MACE-MPA-0 (machine-learned potential) predicts that Y2FeC2 (C2/m) has a volume of the conventional unit cell of 312.1 Å³ and a number of atoms in the cell of 20.
DFT-LDA predicts that MgZn2O3 (I-4m2) has a volume of the unit cell (12 atoms) of 139.0 Å³.
DFT (PBE) predicts that tetragonal calcium metasilicate perovskite (I4/mcm) has a unit cell volume (Z = 4) of 187.6 Å³ and a volume per atom of 9.380 Å³.
PET-OMAD-S (machine-learned potential) gives GaAlAsBi (R3m) a volume of the conventional unit cell (hexagonal axes, 12 atoms) of 326.7 Å³.
r2SCAN meta-GGA predicts that LiSrGaAs2 (I-4m2) has a volume of the conventional unit cell (Z = 2) of 216.0 Å³.
r2SCAN meta-GGA predicts that SiO2 (Pna21) has a unit cell volume of 176.4 Å³ and a number of atoms in the cell of 12.
SevenNet-0 (machine-learned potential) predicts that Mo2Co3Si4 (Imm2) has a cell volume (Z = 2) of 247.5 Å³.
DFT (PBE) gives Hf4WC5 (R-3m) a cell volume (hexagonal axes) of 362.6 Å³ and a number of atoms in the cell of 30.
r2SCAN+rVV10 predicts that Bi7RuO8(NO3)8 (P2) has a unit-cell volume (Z = 1) of 576.5 Å³ and a volume per atom of 12.01 Å³.
r2SCAN meta-GGA gives ErAl (Pbcm) a unit cell volume (16 atoms) of 361.8 Å³.
DFT-LDA predicts that Ag2Al (Fm-3m) has a unit-cell volume of 213.6 Å³, a number of atoms in the cell of 12 and a volume per atom of 17.80 Å³.
DFT-LDA gives Ba2CdB2O6 (C2/m) a cell volume V (22 atoms) of 284.1 Å³ and a volume per atom of 12.91 Å³.